Computed values

Crystal & Space group & System & Method & Remark & Result \\
\hline
HfTi4In3 & P4/mmm & - & DFT-r2SCAN & - & magnitude of ms(Ti) with SOC 0.78 μB \\
CdB2O4 & Cccm & - & DFT-PBEsol & - & Voigt–Reuss–Hill shear modulus 56.46 GPa; E_VRH 147.9 GPa; Hill-averaged Poisson ratio 0.310; longitudinal sound speed in the polycrystalline material 6.388 km/s; polycrystalline transverse sound velocity 3.353 km/s \\
C2H7N3Se2 & P-1 & - & r2SCAN+rVV10 & - & effective mass of electrons 1.43 m0 \\
hafnium zirconium titanium telluride HfZrTiTe6 & P312 & - & DFT (LDA) & doubtful: it includes the strain energy of another functional's geometry & formation energy per atom -0.78 eV atom⁻¹ \\
manganese iron sulfide Mn3FeS6 & R-3 & - & DFT-r2SCAN & - & site magnetic moment (max.) 3.88 μB; μ0M 0.46 T; magnitude of the spin polarisation P at the Fermi energy 100 %; min(E_non-FM) − EFM -157 meV per magnetic atom \\
tetragonal TlInSe2 & - & - & DFT-r2SCAN & - & modulus of elasticity in shear 14 GPa; E 36 GPa \\
C28H22Cl4O4 & P-1 & - & r2SCAN+rVV10 & - & chlorine 3p occupation number per atom 5.1; Cl 3p-band center vs. VBM (occupied states) -3.86 eV \\
ordered CuIn0.5Al0.5Te2 & I-4 & - & AMSET without the carriers' screening of phonons (r2SCAN's bands fitted to HSE06's, with spin-orbit coupling) & - & μp at 600 K from AMSET 70 cm2/V·s; maximum p-type power factor at 600 K from AMSET 24.3 μW/(cm K²); Seebeck coefficient calculated with AMSET at 600 K and a hole concentration of 10¹⁹ cm⁻³ 366 μV K⁻¹; dimensionless figure of merit at 600 K, optimized over hole concentration, for an assumed phonon thermal conductivity 0.85; second-best-axis μp at 600 K computed with AMSET 67 cm2/V·s; polar optical phonon scattering rate of holes in the pure crystal at 600 K 45.2 per ps \\
Co3InB & Pm-3m & - & r2SCAN + SOC & - & orbital magnetic moment of cobalt with spins along the a axis 0.052 μB \\
yttrium gallium nitride Y4GaN3 & P63/mmc & - & DFT-r2SCAN & - & current spin polarization (I_maj − I_min)/(I_maj + I_min) 0.00 %; smallest principal plasma frequency 0.97 eV; maximum plasma frequency over all directions 4.20 eV; ρλ 24.5 10⁻¹⁶ Ω m²; ρλ along the best axis 16.8 10⁻¹⁶ Ω m²; worst-axis ρλ product 293.2 10⁻¹⁶ Ω m² \\
ScNbMnFe & P42/mmc & +1.5% biaxial strain in the (001) plane & DFT-r2SCAN & - & D(E) averaged from about 0.2 eV below to about 0.2 eV above EF 0.859 states/eV per atom; spin polarization ratio near the Fermi energy -21.92 %; maximum spin magnetic moment on a single atom 3.156 μB \\
β-NaFeO2 & - & - & r2SCAN+U & - & effective mass of holes in the c direction 4.2 m0; a-axis hole mass mh,a 5.0 m0; mh* (∥ b) 8.1 m0 \\
Na2Ho2B2TeO10 & P21/c & at 600 K & DFT-r2SCAN & - & κL along a 1.5 W/(m K); phonon thermal conductivity along b 2.0 W/(m K); c-axis lattice thermal conductivity 2.3 W/(m K) \\
4H-SiC & - & Al_Si-C_i complex & DFT-HSE06 & - & (−/2−) defect level above the top of the valence band 3.12 eV; (−/2−) defect level below the bottom of the conduction band 0.02 eV \\
Zn2SnSiO6 & C2 & - & mBJ & - & calculated width of the largest electronic gap close to EF 3.684 eV; calculated E_LUMO − E_HOMO 3.684 eV \\
MnGeF4 & Pmn21 & - & DFT-HSE06 & - & calculated lowest direct bandgap 5.09 eV \\